compound & space group & method & result \\
\hline
orthorhombic NaLiCdBr$_{4}$ & Imma & r²SCAN+rVV10 & electron density-of-states effective mass 0.36 m_0; conduction-band effective DOS at 300 K 5.4e+18 cm⁻³; energy separation to the next conduction band 0.35 eV; m$_{h}$* 3.5 m_0; hole density-of-states effective mass 5.0 m_0; VB effective density of states at 300 K 2.8e+20 cm⁻³ \\
LiPbBrF2 & Cmcm & r2SCAN & electron density-of-states effective mass 1.0 m_0; conduction-band effective DOS at 300 K 2.7e+19 cm⁻³; energy separation to the next conduction band 0.38 eV; m$_{h}$* 2.1 m_0; hole density-of-states effective mass 4.1 m_0; VB effective density of states at 300 K 2.1e+20 cm⁻³ \\
beta-Cr$_{2}$P$_{2}$O$_{7}$ & - & r²SCAN+U & electron density-of-states effective mass 3.9 m_0; conduction-band effective DOS at 300 K 2e+20 cm⁻³; spacing of the two lowest conduction bands in the spin channel of the CBM 0.00 eV; m$_{h}$* 3.9 m_0; hole density-of-states effective mass 5.3 m_0; VB effective density of states at 300 K 3.1e+20 cm⁻³ \\
monoclinic K$_{2}$CaPaS$_{4}$ & P2/m & r²SCAN+rVV10 & electron density-of-states effective mass 4.4 m_0; conduction-band effective DOS at 300 K 2.3e+20 cm⁻³; spacing of the two lowest conduction bands in the spin channel of the CBM 0.13 eV; hole density-of-states effective mass 24 m_0; VB effective density of states at 300 K 2.9e+21 cm⁻³; ΔE to next VB (same spin) 2.02 eV \\
triclinic CsPu(SO$_{4}$)$_{2}$ & P$\bar{1}$ & r2SCAN & electron density-of-states effective mass 12 m_0; conduction-band effective DOS at 300 K 1.1e+21 cm⁻³; spacing of the two lowest conduction bands in the spin channel of the CBM 0.04 eV; energy offset to the CBM of the other spin channel 1.69 eV; hole density-of-states effective mass 27 m_0; VB effective density of states at 300 K 3.5e+21 cm⁻³ \\
trigonal CsRbNaP & P$\bar{3}$m1 & r²SCAN+rVV10 & electron density-of-states effective mass 0.20 m_0; conduction-band effective DOS at 300 K 2.3e+18 cm⁻³; energy separation to the next conduction band 1.55 eV; m$_{h}$* 4.5 m_0; hole density-of-states effective mass 13 m_0; VB effective density of states at 300 K 1.1e+21 cm⁻³ \\
orthorhombic AcBrF$_{2}$ & Cmcm & r2SCAN & electron density-of-states effective mass 0.40 m_0; conduction-band effective DOS at 300 K 6.5e+18 cm⁻³; energy separation to the next conduction band 0.57 eV; m$_{h}$* 2.3 m_0; hole density-of-states effective mass 7.4 m_0; VB effective density of states at 300 K 5.1e+20 cm⁻³ \\
ZnLi$_2$GeS$_4$ & Pc, monoclinic & r2SCAN & electron density-of-states effective mass 3.2 m_0; conduction-band effective DOS at 300 K 1.4e+20 cm⁻³; energy separation to the next conduction band 0.00 eV; m$_{h}$* 1.3 m_0; hole density-of-states effective mass 1.6 m_0; VB effective density of states at 300 K 5e+19 cm⁻³ \\
monoclinic RbBiClF$_{3}$ & C2/m & r2SCAN & electron density-of-states effective mass 1.1 m_0; conduction-band effective DOS at 300 K 2.8e+19 cm⁻³; energy separation to the next conduction band 0.89 eV; m$_{h}$* 9.5 m_0; hole density-of-states effective mass 13 m_0; VB effective density of states at 300 K 1.2e+21 cm⁻³ \\
triclinic C$_{19}$H$_{16}$ClNO$_{2}$ & P$\bar{1}$ & r²SCAN+rVV10 & electron density-of-states effective mass 10 m_0; conduction-band effective DOS at 300 K 8.2e+20 cm⁻³; energy separation to the next conduction band 0.11 eV; m$_{h}$* 9.5 m_0; hole density-of-states effective mass 10 m_0; VB effective density of states at 300 K 7.9e+20 cm⁻³ \\
tetragonal FeCrTeO$_{6}$ & P4$_{2}$nm & r²SCAN+U & electron density-of-states effective mass 2.0 m_0; conduction-band effective DOS at 300 K 7.3e+19 cm⁻³; spacing of the two lowest conduction bands in the spin channel of the CBM 0.00 eV; energy offset to the CBM of the other spin channel 0.83 eV; m$_{h}$* 4.7 m_0; hole density-of-states effective mass 3.3 m_0 \\
rhombohedral CsK$_{2}$CoH$_{6}$ & R$\bar{3}$ & r2SCAN & electron density-of-states effective mass 1.5 m_0; conduction-band effective DOS at 300 K 4.7e+19 cm⁻³; energy separation to the next conduction band 0.42 eV; energy spacing of the two uppermost valence bands 0.00 eV \\
monoclinic Sr$_{2}$CrAmO$_{6}$ & P2$_{1}$/c & r²SCAN+U & electron density-of-states effective mass 6.2 m_0; conduction-band effective DOS at 300 K 3.9e+20 cm⁻³; spacing of the two lowest conduction bands in the spin channel of the CBM 0.00 eV; energy offset to the CBM of the other spin channel 1.78 eV; m$_{h}$* 6.8 m_0; hole density-of-states effective mass 4.4 m_0 \\
orthorhombic BaBeBr$_{4}$ & Pnna & r²SCAN+rVV10 & electron density-of-states effective mass 1.3 m_0; conduction-band effective DOS at 300 K 3.7e+19 cm⁻³; energy separation to the next conduction band 0.26 eV; m$_{h}$* 2.3 m_0; hole density-of-states effective mass 2.6 m_0; VB effective density of states at 300 K 1.1e+20 cm⁻³ \\
monoclinic MgCrF$_{5}$ & C2/c & r²SCAN+U & electron density-of-states effective mass 5.4 m_0; conduction-band effective DOS at 300 K 3.1e+20 cm⁻³; spacing of the two lowest conduction bands in the spin channel of the CBM 0.72 eV; energy offset to the CBM of the other spin channel 1.16 eV; m$_{h}$* 7.2 m_0; hole density-of-states effective mass 4.2 m_0 \\
monoclinic PdNpCl$_{6}$ & C2/m & r²SCAN+rVV10 & electron density-of-states effective mass 9.0 m_0; conduction-band effective DOS at 300 K 6.7e+20 cm⁻³; spacing of the two lowest conduction bands in the spin channel of the CBM 0.08 eV; m$_{h}$* 9.3 m_0; hole density-of-states effective mass 11 m_0; VB effective density of states at 300 K 9.1e+20 cm⁻³ \\